| Crystal | Space group | Functional | Result |
|---|---|---|---|
| In2CuAgTe4 | I-42m | PET-MAD-S 1.6 (machine-learned potential) | unit cell volume (Z = 2) 513.4 Å³; volume per atom 32.09 Å³ |
| TaB2F8 | C2/m | rev-vdW-DF2 | unit cell volume (Z = 2) 301.4 Å³ |
| Cu2Fe3Ni3 | Cmmm | r2SCAN | unit cell volume 180.5 Å³; number of formula units Z 2 |
| VTeSe4 | P-1 | r2SCAN+D3(BJ) | unit cell volume 293.1 Å³; number of formula units Z 2 |
| rock-salt InSb | Fm-3m | LDA | unit cell volume 215.7 Å³; number of formula units Z 4 |
| TiRhRuTa | P4mm | rev-vdW-DF2 | unit cell volume (4 atoms) 60.43 Å³; volume per atom 15.11 Å³ |
| ReTcB4 | Pmma | r2SCAN | unit cell volume (Z = 2) 108.2 Å³ |
| Al2MnCr | P4mm | PBEsol | unit cell volume (Z = 1) 49.47 Å³ |
| AuSn3N | Pm-3m | PBEsol | unit cell volume 100.9 Å³; number of atoms in the cell 5 |
| SnCaTe2 | R-3m | r2SCAN+rVV10 | unit cell volume (hexagonal axes, 12 atoms) 388.6 Å³; volume per atom 32.38 Å³ |
| In3PAsSb | Cm | PBEsol | unit cell volume 347.7 Å³; number of atoms in the cell 12 |
| TiAs2S6 | R3 | LDA | unit cell volume (hexagonal axes, 27 atoms) 604.5 Å³; volume per atom 22.39 Å³ |
| NiBe5MgO8 | Immm | HSE06 | unit cell volume (Z = 2) 212.1 Å³; volume per atom 7.069 Å³ |
| ZnHg2STe2 | P3m1 | PBEsol | unit cell volume 174.3 Å³; number of formula units Z 1 |
| In2Zn | I4/mcm | r2SCAN+SOC | unit cell volume 264.5 Å³; number of atoms in the cell 12 |
| NiMg2 | C2/m | r2SCAN+rVV10 | unit cell volume (6 atoms) 97.51 Å³ |
| SnInCdMgSr | C2 | PET-OMAD-S (machine-learned potential) | unit cell volume (Z = 2) 268.0 Å³; volume per atom 26.80 Å³ |
| In3SbTe2 | P-3m1 | r2SCAN+rVV10 | unit cell volume 172.8 Å³; number of atoms in the cell 6 |
| Be2CuNi2Sc | Cmmm | r2SCAN | unit cell volume 141.0 Å³; number of formula units Z 2; volume per atom 11.75 Å³ |
| Zn3Se2Te | Pmm2 | LDA | unit cell volume 283.0 Å³; number of formula units Z 2; volume per atom 23.58 Å³ |
| alpha-iron | - | SevenNet-0 (machine-learned potential) | unit cell volume 23.04 Å³; number of atoms in the cell 2 |
| InZrHf | P4/nmm | BEEF-vdW | unit cell volume 141.1 Å³; number of formula units Z 2; volume per atom 23.52 Å³ |
| Rb2AgPS4 | P-1 | r2SCAN+rVV10 | unit cell volume (Z = 2) 426.1 Å³ |
| antiperovskite Mn4N | Pm-3m | MACE-MPA-0 (machine-learned potential) | unit cell volume (5 atoms) 52.13 Å³ |